Calculated properties

## Mn3Co in I4/mmm
MEAM (force field) results
unit cell volume (16 atoms): 190.3 Å³

## Ta3VC2 in P3m1
PET-OMat-S (machine-learned potential) results
unit cell volume (Z = 1): 79.36 Å³
volume per atom: 13.23 Å³

## HfNb3Se6 in R-3
LAK results
unit cell volume (hexagonal axes, Z = 6): 1534 Å³

## BeAgVO4 in I-4
DFT (PBEsol) results
unit cell volume: 177.9 Å³
number of atoms in the cell: 14

## CoNi3Si8 in Pm-3m
DFT (PBEsol) results
unit cell volume (12 atoms): 153.6 Å³

## NiAgCu2 in P4/mmm
MACE-MPA-0 (machine-learned potential) results
unit cell volume (4 atoms): 52.84 Å³

## Cs2MgCrH6 in P-3m1
DFT (LDA) results
unit cell volume (Z = 1): 159.9 Å³

## La2Si3O9 in P63/m
r2SCAN0 results
unit cell volume (28 atoms): 402.4 Å³

## BaRu2AsP in I4mm
DFT (r2SCAN) results
unit cell volume: 206.9 Å³
number of atoms in the cell: 10
volume per atom: 20.69 Å³

## Ba2HgS5 in Pnma
DFT (r2SCAN) results
unit cell volume: 909.1 Å³
number of formula units Z: 4

## Nb3V2N5 in Cm
DFT (r2SCAN) results
unit cell volume (Z = 2): 200.0 Å³

## Tl2AgVS4 in C2/c
r2SCAN+rVV10 results
unit cell volume: 804.8 Å³
number of atoms in the cell: 32

## BiGa2S4 in P4/nnc
r2SCAN+rVV10 results
unit cell volume (28 atoms): 672.6 Å³

## CuGaI4 in P2/m
PBE+D3(BJ) results
unit cell volume (6 atoms): 181.7 Å³

## Ti3VC3N in I4132
DFT (PBEsol) results
unit cell volume: 603.5 Å³
number of formula units Z: 8

## GdPd2Si in Pnma
DFT (r2SCAN) results
unit cell volume: 285.0 Å³
number of formula units Z: 4

## NbIrSn in F-43m
rSCAN results
unit cell volume: 237.7 Å³
number of formula units Z: 4

## Au2AgSn in Fm-3m
PET-OMat-S (machine-learned potential) results
unit cell volume: 317.3 Å³
number of atoms in the cell: 16

## copper gallium telluride in R-3m
DFT (PBEsol) results
unit cell volume (hexagonal axes): 262.3 Å³
number of formula units Z: 3

## lithium orthovanadate in P2/c
hybrid DFT (HSE06) results
unit cell volume (16 atoms): 134.2 Å³

## C40 niobium disilicide
DFT (PBEsol) results
unit cell volume (Z = 3): 129.3 Å³
volume per atom: 14.37 Å³

## Ir2Pd in Immm
DFT (r2SCAN) results
unit cell volume (Z = 2): 86.10 Å³
volume per atom: 14.35 Å³

## Ni3MnO6 in R3
r2SCANh results
unit cell volume (hexagonal axes, Z = 3): 273.6 Å³

## ScNbB3 in Cmcm
DFT (r2SCAN) results
unit cell volume: 210.4 Å³
number of atoms in the cell: 20
volume per atom: 10.52 Å³

## Zn3In3As2PTe3 in Cm
hybrid DFT (HSE06) results
unit cell volume (24 atoms): 678.5 Å³

## TiCd in P4/nmm
DFT (PBEsol) results
unit cell volume: 72.68 Å³
number of atoms in the cell: 4
volume per atom: 18.17 Å³

## FeW18S35 in P3m1
r2SCAN+rVV10 results
unit cell volume (54 atoms): 967.1 Å³
volume per atom: 17.91 Å³

## BaPd2GeAs in I4/mmm
DFT (PBEsol) results
unit cell volume: 406.6 Å³
number of formula units Z: 4

## VFePd4 in Cmmm
MACE-MPA-0 (machine-learned potential) results
unit cell volume: 173.2 Å³
number of formula units Z: 2

## BiSc2InN4 in P4/mmm
DFT (PBE) results
unit cell volume: 108.0 Å³
number of atoms in the cell: 8
volume per atom: 13.50 Å³

## TaWCr2 in Fm-3m
DFT (r2SCAN) results
unit cell volume: 225.6 Å³
number of atoms in the cell: 16

## RbTaOBr4 in C2
HSE06+D3(BJ) results
unit cell volume (14 atoms): 378.6 Å³